1. SrCu2Zn in Pmmn: r²SCAN Sr 4d partial density of states at the Fermi level per eV per Sr atom 0.66, Cu 3d partial density of states at the Fermi level per eV per Cu atom 0.090, Zn 3d partial density of states at the Fermi level per eV per Zn atom 0.010
2. orthorhombic La2PtCu in Amm2, #38: r²SCAN (remark: metallic, and in good metals electrons carry most of the heat) Pugh's ratio B/G 4.82, longitudinal sound velocity vL 3.14 km s⁻¹, speed of sound (transverse waves) 1.27 km s⁻¹, average acoustic velocity 1.43 km s⁻¹, θD 145 K, minimum lattice contribution to the thermal conductivity 0.37 W/(m·K)